HfCoZn (#63) | DFT (r2SCAN) | bulk modulus: 162 GPa
Mn₃VCl₈ (#166) | r²SCAN+U+rVV10 | V–Cl nearest-neighbor distance: 2.50 angstrom | Mn–Cl nearest-neighbor distance: 2.53 angstrom
CaAg₂PuS₄ (#119) | DFT (r2SCAN) | Ag 4d PDOS at EF (states/eV/Ag atom): 0.11 | Ca 3d PDOS at EF (states/eV/Ca atom): 0.018 | Pu 6d PDOS at EF (states/eV/Pu atom): 0.030 | Pu 5f PDOS at EF (states/eV/Pu atom): 2.42 | S 3p PDOS at EF (states/eV/S atom): 0.15
Ba₃Co₃(TeO₆)(PO₄)₂ (#150), at T = 300 K | r²SCAN+U | median free path of the heat carriers: 31 nm | κ-weighted median phonon speed: 2.2 km s⁻¹ | median phonon lifetime (heat-carrying modes): 8.8 ps
KYO₂(101̄4) surface (#166), top layer O, then KY, from the bulk band edges | DFT (r2SCAN) | surface ionization energy: 4.34 eV
MoTeSe (#164) | r²SCAN+rVV10 | energy per unit area required to peel a layer from the bulk: 23.1 meV Å⁻²
ZnCN₂(110) [I4̄2d] on PbTiO₃(110) [Pm3̄m] | r²SCAN+rVV10 | minimum distance across the interface d_min: 1.96 angstrom | interfacial dipole shift: 1.42 eV
Ac₄FeOS₆ (#8) | DFT (r2SCAN) | cell volume per atom: 25.0 Å³ per atom
ScSe₂ (#12), hole transport | HSE06 with spin–orbit coupling | Seebeck coefficient at room temperature and a carrier concentration of 1e+18 cm⁻³: 430 μV K⁻¹ | Seebeck coefficient at room temperature and a carrier concentration of 1e+19 cm⁻³: 237 μV K⁻¹ | Seebeck coefficient at room temperature and a carrier concentration of 1e+20 cm⁻³: 84 μV K⁻¹ | Seebeck coefficient at room temperature and a carrier concentration of 1e+21 cm⁻³: 35 μV K⁻¹
TlSrGaF₆ (#149) | DFT (r2SCAN) | me*: 0.80 mₑ
SrGeAs₂ (#122) | HSE06+D3 | computed bandgap: 0.59 eV
TaMnCo4 (F-43m) | r²SCAN with spin–orbit coupling | m_orb(Ta) for M ∥ a: -0.029 μ_B | m_orb(Mn) for M ∥ a: 0.019 μ_B | m_orb(Co) for M ∥ a: 0.090 μ_B
Mg₄P₆N₁₂S (#217), Sᵢ | r²SCAN with HSE06 band edges | E_ZPL (hole capture, initial charge -1): 4.42 eV | Franck–Condon relaxation energy on hole trapping by the -1 charge state: 1.51 eV | average phonon energy ⟨ħω⟩ for hole trapping at a defect of charge -1: 45 meV | lower bound on the HR factor for hole capture at charge -1: 33.9 | classical barrier height Eb for nonradiative h⁺ capture at q = -1: 1.39 eV | emission peak energy for radiative hole capture in charge state -1: 2.90 eV
PbS(111) [Fm3̄m]/Ga₂O₃(0001) [R3̄c] junction | r²SCAN+rVV10 with HSE06 band edges | ΔEv (PbS relative to Ga₂O₃): 2.74 eV
RhO₂ on an α-Ga₂O₃(112̄0) substrate | DFT (r2SCAN) | energy per unit interface area: 0.53 J/m²
ZnIrSbO₆ (#102) | DFT (r2SCAN) (remark: without LO-TO splitting) | highest-frequency Γ mode without LO–TO splitting: 774 cm⁻¹
CrRh₃Ga₂ (#164) | DFT (r2SCAN) | density of states at the Fermi level: 0.59 per eV per atom
AgCuHgGeTe₄ (#82) | DFT (r2SCAN) | cell volume per atom: 30.4 Å³ per atom
AgIn3P2Te2 (P-4m2) | DFT (r2SCAN) | density ρ: 5.39 g/cm3 | signed distance to the hull of all other phases (positive above): 26 meV per atom | energy of cohesion: 3.02 eV per atom
YZrFe₆B₄ (#47) | DFT (r2SCAN) | μ_0M_s: 0.81 T | spin polarization ratio at the Fermi level: -45 %
CaMn₄Se₈ (#166) | r²SCAN with spin–orbit coupling | magnetization due to electron spin: 0.50 T
YbRhAl (#62) | DFT (r2SCAN) | bulk modulus: 102 GPa
Na₂Cu₄S₃ (#12) | r²SCAN with HSE06 band edges (remark: only lower bounds) | p-type limit of EF − EV: -0.63 eV | n-type doping limit below the CBM: 0.68 eV
Sc₂AlSi₂ (#71) | DFT (r2SCAN) | shear elastic modulus: 71.5 GPa | E-modulus: 175 GPa | Poisson ratio (ν): 0.23 | density ρ: 3.29 g/cm3 | bulk modulus B: 106 GPa | universal elastic anisotropy index: 0.24